r2SCAN+U+rVV10 predicts that Cl6MoNa (P42/m, no. 84) has a Neel temperature of 3.2 K, a mean field temperature of 11 K, a Curie Weiss temperature of -4.5 K, a magnon bandwidth of 7.5 meV and a fastest magnon speed of 4.9 km/s.
r2SCAN+U predicts that Cl4CuNa2 (C2/m, no. 12) has a Neel temperature of 3.0 K, a mean field temperature of 4.4 K, a Curie Weiss temperature of -4.4 K, a magnon bandwidth of 2.3 meV, a fastest magnon speed of 1.8 km/s and a slowest magnon speed of 0.35 km/s.
r2SCAN+U gives BaFeF4 (Cmc21) a Neel temperature of 29 K, a mean field temperature of 72 K, a Curie Weiss temperature of -73 K, a magnon bandwidth of 9.3 meV and a fastest magnon speed of 4.8 km/s. When it is measured, the Néel temperature is 54.2 K (single crystal).
r2SCAN+U gives CaCoO4Sr (P-1, no. 2) a Neel temperature of 30 K, a mean field temperature of 61 K and a Curie Weiss temperature of -32 K.
r2SCAN+rVV10 gives FrGdHgSe3 (Cmcm, no. 63) a Neel temperature of 3.0 K, a mean field temperature of 7.4 K, a Curie Weiss temperature of -8.1 K, a magnon bandwidth of 0.55 meV and a fastest magnon speed of 0.30 km/s.
r2SCAN+U gives MgNiSi2O6 (C2/c) a Neel temperature of 12 K, a mean field temperature of 20 K, a Curie Weiss temperature of 7.6 K, a magnon bandwidth of 8.7 meV, a fastest magnon speed of 1.3 km/s and a slowest magnon speed of 0.84 km/s.
DFT (r2SCAN) gives NaNiH3 (Pm-3m) (remark: The state that began with all its spins parallel has lost its moments, and lies 53 meV per spin above this order in r2SCAN, which is far less than parallel spins do in the model. So its spins don't follow the model, and none of these values can be relied on) a Neel temperature of 792 K, a mean field temperature of 1050 K, a Curie Weiss temperature of -1080 K, a magnon bandwidth of 630 meV and a fastest magnon speed of 210 km/s.
r2SCAN+U predicts that F6MoY (R-3, no. 148) has a Neel temperature of 0.72 K, a mean field temperature of 1.2 K, a Curie Weiss temperature of -3.0 K, a magnon bandwidth of 0.37 meV, a fastest magnon speed of 0.27 km/s and a slowest magnon speed of 0.07 km/s.
DFT (r2SCAN) predicts that Ti2W (P-3m1, no. 164) (remark: The state that began with all its spins parallel has lost its moments, and lies 10.0 meV per spin above this order in r2SCAN, which is far less than parallel spins do in the model. So its spins don't follow the model, and none of these values can be relied on) has a Neel temperature of 222 K, a mean field temperature of 280 K, a Curie Weiss temperature of 75 K, a magnon bandwidth of 301 meV and a fastest magnon speed of 59 km/s.
DFT (r2SCAN) predicts that CrNa2S4Sc (P2/m, no. 10) has a Neel temperature of 27 K, a mean field temperature of 86 K, a Curie Weiss temperature of 52 K, a magnon bandwidth of 30 meV and a fastest magnon speed of 3.0 km/s.
r2SCAN+U+rVV10 predicts that Ba2Cl8CrRb (P-1, no. 2) has a Neel temperature of 1.9 K, a mean field temperature of 5.1 K, a Curie Weiss temperature of -4.9 K, a magnon bandwidth of 0.89 meV and a fastest magnon speed of 0.77 km/s.
r2SCAN+U gives Bi2NiO6Ti (R3, no. 146) a Neel temperature of 6.2 K, a mean field temperature of 7.3 K, a Curie Weiss temperature of 0.19 K, a magnon bandwidth of 2.4 meV, a fastest magnon speed of 0.86 km/s and a slowest magnon speed of 0.65 km/s.
DFT (r2SCAN) gives F8HgLiZn2 (Cmmm, no. 65) a Neel temperature of 17 K, a mean field temperature of 44 K, a Curie Weiss temperature of -40 K, a magnon bandwidth of 23 meV and a fastest magnon speed of 21 km/s.
DFT (r2SCAN) predicts that Pb4Fe3O8Cl (P4/mmm) has a Neel temperature of 587 K, a mean field temperature of 1040 K, a Curie Weiss temperature of -1050 K, a magnon bandwidth of 124 meV, a fastest magnon speed of 40 km/s and a slowest magnon speed of 8.1 km/s.
r2SCAN+U gives cubic perovskite AgF3Ni a Neel temperature of 216 K, a mean field temperature of 303 K, a Curie Weiss temperature of -325 K, a magnon bandwidth of 78 meV and a fastest magnon speed of 27 km/s.
DFT (r2SCAN) predicts that O4PtRu (Cmmm, no. 65) has a Neel temperature of 174 K, a mean field temperature of 400 K, a Curie Weiss temperature of -327 K, a magnon bandwidth of 149 meV and a fastest magnon speed of 66 km/s.